{"formula": "CdLaTlSe3", "sg": "Cmcm", "xc": "DFT-r2SCAN", "magnetic moment [μB per formula unit]": 0.00}
{"formula": "Cs3W2Cl9", "sg": "R3m", "xc": "r²SCAN+U", "total spin moment [μB per formula unit]": 0.00}
{"formula": "Au2CoFe3", "sg": "P3m1", "xc": "DFT-PBEsol", "remark": "another spin order may be lower", "magnetic moment [μB per formula unit]": 9.88}
{"formula": "Y2AgGa3", "sg": "P3m1", "xc": "DFT-r2SCAN", "magnetic moment per formula unit [μB]": 0.00}